Simulation summary

With r²SCAN+U, we obtain for Mg5Ni2O8 (space group Immm) a volume of the unit cell (Z = 2) of 288.3 Å³. Calculations on monoclinic InSiS3 (space group C2/m) with MACE-MPA-0+D3(BJ) (machine-learned potential) yield a volume of the conventional unit cell of 438.4 Å³ and a number of atoms in the cell of 20. Calculations on rhombohedral HgZnTeSe (space group R3m) with DFT (PBEsol) yield a unit cell volume (hexagonal axes) of 340.1 Å³, a number of formula units Z of 3 and a volume per atom of 28.34 Å³. Calculations on CaPt2ZnGa (space group P4/nmm) with r²SCAN+D3(BJ) yield a volume of the unit cell (10 atoms) of 180.7 Å³. With PET-OMAD-S (machine-learned potential), we obtain for InAl2N2Sb (space group I-4m2) a unit cell volume (12 atoms) of 203.4 Å³. With r²SCAN+rVV10, we obtain for monoclinic BaPt2Sb2 (space group C2/m) a volume of the unit cell (20 atoms) of 479.8 Å³. Calculations on monoclinic Ni2HfSe3 (space group P2_1/m) with r²SCAN+rVV10 yield a volume of the unit cell of 243.8 Å³ and a number of atoms in the cell of 12. Calculations on Li2YLuPt2Ge2 (space group P-4m2) with DFT (PBEsol) yield a unit cell volume of 131.8 Å³ and a number of formula units Z of 1. With DFT (LDA), we obtain for rhombohedral Au3AgIn4 (space group R3) a unit cell volume (hexagonal axes) of 481.6 Å³ and a number of atoms in the cell of 24. With DFT (LDA), we obtain for hexagonal CsPbSb (space group P6_3mc) a cell volume V of 239.0 Å³ and a number of atoms in the cell of 6. Calculations on Ti8NiIrCo2 (space group I4/mmm) with DFT (PBEsol) yield a conventional cell volume of 339.2 Å³ and a number of formula units Z of 2. Calculations on SrSn2Sb2 (space group C2/m) with hybrid DFT (HSE06) yield a unit cell volume of 325.7 Å³, a number of atoms in the cell of 10 and a volume per atom of 32.57 Å³. Calculations on rhombohedral AlIn3O6 (space group R3) with SevenNet-0 (machine-learned potential) yield a volume of the conventional unit cell (hexagonal axes) of 360.4 Å³ and a number of formula units Z of 3. Calculations on tetragonal Rh3AgGa2 (space group P4/mmm) with BEEF-vdW yield a volume of the unit cell of 89.52 Å³, a number of atoms in the cell of 6 and a volume per atom of 14.92 Å³. With r²SCAN+SOC, we obtain for cubic Ag4PbBi (space group F-43m) a cell volume (24 atoms) of 521.4 Å³ and a volume per atom of 21.72 Å³. With rVV10, we obtain for monoclinic SbSeCl (space group P2_1/m) a unit cell volume (6 atoms) of 173.6 Å³. Calculations on Sr2Mn2OS2F2 (space group I4/mmm) with r²SCAN+rVV10 yield a volume of the unit cell of 298.9 Å³ and a number of atoms in the cell of 18. With PET-OMat-S (machine-learned potential), we obtain for V4ZnC2As (space group P-6m2) a unit cell volume (8 atoms) of 96.46 Å³ and a volume per atom of 12.06 Å³. Calculations on monoclinic MgHfSiO5 (space group C2/c) with DFT (r2SCAN) yield a unit-cell volume (32 atoms) of 408.3 Å³. Calculations on rhombohedral GaAlO3 (space group R3c) with PET-OMat-S (machine-learned potential) yield a unit cell volume (hexagonal axes, Z = 6) of 281.5 Å³ and a volume per atom of 9.382 Å³. With rev-vdW-DF2, we obtain for rhombohedral GeI2 (space group R-3m) a cell volume (hexagonal axes) of 323.5 Å³, a number of formula units Z of 3 and a volume per atom of 35.94 Å³. With DFT (r2SCAN), we obtain for rhombohedral Al2NO (space group R-3m) a unit cell volume (hexagonal axes, 12 atoms) of 113.3 Å³ and a volume per atom of 9.442 Å³. With hybrid DFT (HSE06), we obtain for monoclinic Hf4NbMoC6 (space group C2/m) a unit-cell volume of 282.2 Å³, a number of atoms in the cell of 24 and a volume per atom of 11.76 Å³. Calculations on rhombohedral MgSe2 (space group R-3m) with DFT (LDA) yield a volume of the conventional unit cell (hexagonal axes) of 220.8 Å³ and a number of formula units Z of 3.